DFT results

When cubic K2LiAsF6 in Fm-3m, #225 is calculated with DFT-r2SCAN, the ΔE_hull is 76 meV per atom, the atomization energy per atom is 3.86 eV/atom and the density is 3.33 g/cm³.
We ran r2SCAN+rVV10 on monoclinic Ba2Cu2ThTe5 in C2/m, #12 and found that its ΔE_hull is 0.0 meV per atom, its atomization energy per atom is 4.48 eV/atom, its density is 6.69 g/cm³ and its formation energy with SOC is -1.318 eV/atom.
We ran r2SCAN+rVV10 on orthorhombic NbRhS4 in Pmn21, #31 and found that its ΔE_hull is 0.0 meV per atom, its atomization energy per atom is 5.07 eV/atom and its density is 4.67 g/cm³.
We ran DFT-r2SCAN on monoclinic Na2HgPdF8 in P2/m, #10 and found that its ΔE_hull is 22 meV per atom, its atomization energy per atom is 3.22 eV/atom, its density is 4.82 g/cm³ and its formation energy with SOC is -2.073 eV/atom.
We ran r2SCAN+rVV10 on tetragonal Tl2HgSnS4 in I-42m, #121 and found that its ΔE_hull is 15 meV per atom, its atomization energy per atom is 3.09 eV/atom, its density is 6.98 g/cm³ and its formation energy with SOC is -0.396 eV/atom. As measured, it has a density of 6.876 g/cm³ (tetragonal, calculated from X-ray cell).
When monoclinic Ag6W3O8(TeO3)4 in C2/c, #15 is calculated with DFT-r2SCAN, the ΔE_hull is 10 meV per atom, the atomization energy per atom is 4.54 eV/atom, the density is 7.05 g/cm³ and the formation energy with SOC is -1.280 eV/atom.
When C4H14Cl2NO8Sm in P21 is calculated with r2SCAN+rVV10 (remark: 4f levels left out), the ΔE_hull is 59 meV per atom and the density is 2.33 g/cm³.
We ran DFT-r2SCAN on orthorhombic RbPdF5 in Imma, #74 and found that its ΔE_hull is 68 meV per atom, its atomization energy per atom is 3.28 eV/atom and its density is 3.94 g/cm³.
We ran r2SCAN+rVV10 on CsMnP in P4/nmm and found that its ΔE_hull is 0.0 meV per atom, its atomization energy per atom is 3.28 eV/atom and its density is 4.60 g/cm³.
We ran DFT-r2SCAN on rhombohedral KCmO2 in R-3m, #166 and found that its ΔE_hull is 0.0 meV per atom, its atomization energy per atom is 5.35 eV/atom, its density is 7.64 g/cm³, its total moment μ_tot is 0.00 μB per formula unit and its formation energy with SOC is -2.754 eV/atom.
We ran r2SCAN+rVV10 on rhombohedral MoTeSe in R3m, #160 and found that its ΔE_hull is 25 meV per atom, its atomization energy per atom is 4.24 eV/atom, its density is 7.29 g/cm³ and its formation energy with SOC is -0.499 eV/atom.
When rhombohedral As2Te2S in R-3m, #166 is calculated with r2SCAN+rVV10, the ΔE_hull is 31 meV per atom, the atomization energy per atom is 2.88 eV/atom, the density is 5.66 g/cm³ and the formation energy with SOC is -0.034 eV/atom.